Calculated properties

* Ca3Au5 (space group P-62m, no. 189): r2SCAN distance to the convex hull 0.0 meV/atom, cohesive energy (E_coh) 3.72 eV/atom, N(EF) 0.30 per eV per atom, band-structure Sommerfeld coefficient γ_band 5.76 mJ/(mol K²), density ρ 10.08 g cm⁻³, formation energy with SOC -0.798 eV/atom
* Co4Pd (space group R-3m, no. 166), (10-11)-oriented surface, film 4.4 angstroms in thickness: PBEsol+DMFT Sommerfeld coefficient 155.55 mJ/(mol K²)
* Sr2Ca2Bi2O (space group I4/mmm, no. 139): r²SCAN+rVV10 heat capacity at 50 K and constant volume 70.7 J/(mol K), heat capacity at 100 K and constant volume 123.2 J/(mol K), heat capacity at 200 K and constant volume 156.8 J/(mol K), heat capacity at 298 K and constant volume 165.9 J/(mol K), heat capacity at 600 K and constant volume 172.2 J/(mol K), heat capacity at 1000 K and constant volume 173.6 J/(mol K)
* Mn4ZnInC2 (space group P-6m2): r2SCAN distance to the convex hull 39 meV/atom, cohesive energy (E_coh) 4.06 eV/atom, N(EF) 0.28 per eV per atom, band-structure Sommerfeld coefficient γ_band 5.20 mJ/(mol K²), density ρ 7.21 g cm⁻³
* CoGe2 (space group I4/mmm, no. 139): PBEsol+DMFT Sommerfeld coefficient 4.893 mJ/(mol K²)
* La3Pt2Ga9 (space group Immm, no. 71): r2SCAN distance to the convex hull 90 meV/atom, cohesive energy (E_coh) 4.24 eV/atom, N(EF) 0.34 per eV per atom, band-structure Sommerfeld coefficient γ_band 11.2 mJ/(mol K²), density ρ 8.55 g cm⁻³, formation energy with SOC -0.760 eV/atom
* Y3RhIr2Ga2Sn (space group Amm2): r2SCAN distance to the convex hull 41 meV/atom, cohesive energy (E_coh) 5.46 eV/atom, N(EF) 0.55 per eV per atom, band-structure Sommerfeld coefficient γ_band 11.61 mJ/(mol K²), density ρ 9.49 g cm⁻³, formation energy with SOC -0.893 eV/atom
* TaNbRhCu (space group Pmmm): r2SCAN distance to the convex hull 100 meV/atom, cohesive energy (E_coh) 6.13 eV/atom, N(EF) 0.72 per eV per atom, band-structure Sommerfeld coefficient γ_band 6.84 mJ/(mol K²), density ρ 12.07 g cm⁻³, formation energy with SOC -0.204 eV/atom
* PtSi2 (space group C2/m): r2SCAN distance to the convex hull 128 meV/atom, cohesive energy (E_coh) 5.34 eV/atom, N(EF) 0.17 per eV per atom, band-structure Sommerfeld coefficient γ_band 1.23 mJ/(mol K²), density ρ 8.87 g cm⁻³, formation energy with SOC -0.324 eV/atom
* YMgPt2 (space group P4/mmm, no. 123): r2SCAN distance to the convex hull 100 meV/atom, cohesive energy (E_coh) 5.33 eV/atom, N(EF) 0.37 per eV per atom, band-structure Sommerfeld coefficient γ_band 3.52 mJ/(mol K²), density ρ 11.21 g cm⁻³, formation energy with SOC -0.986 eV/atom
* RhSi2O(PO4)3 (space group P321): r2SCAN vibrational entropy at 50 K 19 J/(mol K), vibrational entropy at 100 K 65 J/(mol K), vibrational entropy at 200 K 173 J/(mol K), vibrational entropy at 298 K 272 J/(mol K), vibrational entropy at 600 K 511 J/(mol K), vibrational entropy at 1000 K 728 J/(mol K)
* BaC2 (space group R-3m): r²SCAN, harmonic r2SCAN ratio of the top to the bottom of the first phonon gap (1 if gapless) 1.18, zero-point energy (ZPE) calculated with r2SCAN 67.8 meV/atom, vibrational contribution to the entropy at 298 K using the r²SCAN functional 90.9 J/(mol K) [expt.: BaC2 (I4/mmm): standard entropy = 87.9 J/(mol K) (298.15 K)]
* Ba4PdAg (space group C2/c, no. 15): r²SCAN+rVV10 distance to the convex hull 56 meV/atom, cohesive energy (E_coh) 2.99 eV/atom, N(EF) 0.82 per eV per atom, band-structure Sommerfeld coefficient γ_band 11.58 mJ/(mol K²), density ρ 4.50 g cm⁻³
* Fe2GaAl (space group P4/mmm, no. 123): r2SCAN distance to the convex hull 0.0 meV/atom, cohesive energy (E_coh) 4.13 eV/atom, N(EF) 0.23 per eV per atom, band-structure Sommerfeld coefficient γ_band 2.12 mJ/(mol K²), density ρ 6.77 g cm⁻³
* Ni2GaAs (space group P2_1/c, no. 14): r2SCAN distance to the convex hull 26 meV/atom, cohesive energy (E_coh) 4.09 eV/atom, N(EF) 0.31 per eV per atom, band-structure Sommerfeld coefficient γ_band 2.96 mJ/(mol K²), density ρ 8.11 g cm⁻³
* NiPt4Zn3 (space group I4/mmm): r2SCAN distance to the convex hull 4 meV/atom, cohesive energy (E_coh) 4.48 eV/atom, N(EF) 0.32 per eV per atom, band-structure Sommerfeld coefficient γ_band 6.08 mJ/(mol K²), density ρ 15.47 g cm⁻³, formation energy with SOC -0.476 eV/atom
* YCo12B6 (space group R-3m, no. 166): r2SCAN distance to the convex hull 22 meV/atom, cohesive energy (E_coh) 5.40 eV/atom, N(EF) 0.58 per eV per atom, band-structure Sommerfeld coefficient γ_band 26.0 mJ/(mol K²), density ρ 7.71 g cm⁻³
* Ba5CaMg4 (space group P4/mmm): r2SCAN distance to the convex hull 31 meV/atom, cohesive energy (E_coh) 1.95 eV/atom, N(EF) 0.85 per eV per atom, band-structure Sommerfeld coefficient γ_band 20.0 mJ/(mol K²), density ρ 3.07 g cm⁻³
* WFe2Ni (space group P4/mmm, no. 123): PBEsol+DMFT Sommerfeld coefficient 15.980 mJ/(mol K²)
* MoAl (space group Fd-3m): r2SCAN lowest optical-branch frequency at the BZ center (negative for an imaginary mode) 195.8 cm^-1, direction-averaged CLTE at room temperature 7.428 ppm/°C, Grüneisen γ(300 K) 1.769, heat capacity at constant pressure (300 K) 45.04 J/(mol K), S(298.15 K) 49.28 J/(mol K)
* Sr2Pd2Au (space group Immm, no. 71): r2SCAN distance to the convex hull 14 meV/atom, cohesive energy (E_coh) 3.75 eV/atom, N(EF) 0.29 per eV per atom, band-structure Sommerfeld coefficient γ_band 3.45 mJ/(mol K²), density ρ 8.07 g cm⁻³, formation energy with SOC -0.708 eV/atom
* RhPtGa (space group Pnma, no. 62): r2SCAN distance to the convex hull 0.0 meV/atom, cohesive energy (E_coh) 5.20 eV/atom, N(EF) 0.51 per eV per atom, band-structure Sommerfeld coefficient γ_band 3.60 mJ/(mol K²), density ρ 14.24 g cm⁻³, formation energy with SOC -0.531 eV/atom
* Mo2Ir3B5 (space group Imm2, no. 44): r2SCAN distance to the convex hull 0.0 meV/atom, cohesive energy (E_coh) 6.76 eV/atom, N(EF) 0.31 per eV per atom, band-structure Sommerfeld coefficient γ_band 7.3 mJ/(mol K²), density ρ 12.88 g cm⁻³, formation energy with SOC -0.392 eV/atom
* Zr3Rh2Cu (space group P4/mmm, no. 123): PBEsol+DMFT Sommerfeld coefficient 11.964 mJ/(mol K²)
* BaAg2Sb2 (space group I4/mmm, no. 139): r²SCAN+rVV10 distance to the convex hull 31 meV/atom, cohesive energy (E_coh) 3.38 eV/atom, N(EF) 0.36 per eV per atom, band-structure Sommerfeld coefficient γ_band 4.25 mJ/(mol K²), density ρ 7.28 g cm⁻³, formation energy with SOC -0.552 eV/atom
* Ba2PtZn3Ge4 (space group P-4m2): r2SCAN distance to the convex hull 73 meV/atom, cohesive energy (E_coh) 3.46 eV/atom, N(EF) 0.34 per eV per atom, band-structure Sommerfeld coefficient γ_band 8.0 mJ/(mol K²), density ρ 7.39 g cm⁻³, formation energy with SOC -0.482 eV/atom
* Co6BGa2 (space group P-62m, no. 189): PBEsol+DMFT Sommerfeld coefficient 127.17 mJ/(mol K²)
* HfTaWB2 (space group P4/mbm, no. 127): r²SCAN, harmonic r2SCAN upper-to-lower edge frequency ratio of the lowest phonon band gap (1 if no gap) 2.22, zero-point energy (ZPE) calculated with r2SCAN 58.6 meV/atom, vibrational contribution to the entropy at 298 K using the r²SCAN functional 110.5 J/(mol K)
* Hf2NiGe2 (space group C2/m, no. 12): r2SCAN distance to the convex hull 24 meV/atom, cohesive energy (E_coh) 5.76 eV/atom, N(EF) 0.52 per eV per atom, band-structure Sommerfeld coefficient γ_band 6.10 mJ/(mol K²), density ρ 11.4 g cm⁻³, formation energy with SOC -0.734 eV/atom
* Mg2PdAg (space group P4/mmm): r2SCAN distance to the convex hull 0.0 meV/atom, cohesive energy (E_coh) 3.06 eV/atom, N(EF) 0.32 per eV per atom, band-structure Sommerfeld coefficient γ_band 3.04 mJ/(mol K²), density ρ 6.46 g cm⁻³
* YZn3Ga (space group I4mm, no. 107): r²SCAN, harmonic, at constant volume harmonic heat capacity CV at 298 K (r2SCAN) 119.0 J/(mol K)
* MoNiPt4 (space group P2/c, no. 13): r2SCAN distance to the convex hull 85 meV/atom, cohesive energy (E_coh) 5.67 eV/atom, N(EF) 0.66 per eV per atom, band-structure Sommerfeld coefficient γ_band 9.30 mJ/(mol K²), density ρ 17.63 g cm⁻³, formation energy with SOC -0.159 eV/atom